Simulation summary

r2SCAN meta-GGA gives Au₆NiPd₁₂ (R3̄) a formation energy of -0.06 eV/atom.
HSE06 hybrid DFT predicts that ZnMg2 (I4/mcm) has a formation energy of -0.05 eV/atom.
HSE06 hybrid DFT gives calcium magnesium dioxide (CaMgO₂) (P4/nmm) a formation energy of -2.70 eV/atom.
r2SCAN+rVV10 gives Cl₆Rb₅Tl (C2/m) a formation energy of -2.09 eV/atom.
DFT (PBEsol) gives Au₂NiPdSn₈ (I4/mmm) a formation energy of -0.23 eV/atom.
DFT (PBEsol) gives Al₅NiPtRu₃ (P4mm) a formation energy of -0.76 eV/atom.
HSE06 hybrid DFT predicts that As₂CuNa₂Ni (P6̄m2) has a formation energy of -0.20 eV/atom.
DFT-LDA predicts that AuMoSe₄ (P2/m) (remark: doubtful: it includes the strain energy of another functional's geometry) has a formation energy of -0.16 eV/atom.
HSE06 hybrid DFT predicts that Br₅CrCs₂O (I4mm) (remark: doubtful: it includes the strain energy of another functional's geometry) has a formation energy of -1.35 eV/atom.
r2SCAN meta-GGA gives LiYH4 (Pban) a formation energy of -0.54 eV/atom.
r2SCAN+rVV10 gives ZrSnSe2S2 (Pmn21) a formation energy of -1.03 eV/atom.
PET-MAD (a learned potential that was trained on r2SCAN), at its own relaxed structure and not DFT's gives bixbyite indium sesquioxide a formation energy of -1.85 eV/atom. When it is measured, the formation enthalpy is -221.3 kcal/mol, or -1.919 eV/atom (298 K).